Computed values

Calculations on BaCdF$_4$ in No. 36 with a learned potential, harmonic, at constant volume, without any electrons' part, on a structure that the potential relaxed and DFT didn't yield a constant-volume heat capacity C$_V$ at 298 K (MLIP, harmonic approximation) of 135.6 J/(mol K). Calculations on KBa5Hf5NbO18 in Pmmm with a learned potential, harmonic, at constant volume, without any electrons' part, on a structure that the potential relaxed and DFT didn't yield a constant-volume heat capacity C$_V$ at 298 K (MLIP, harmonic approximation) of 615 J/(mol K).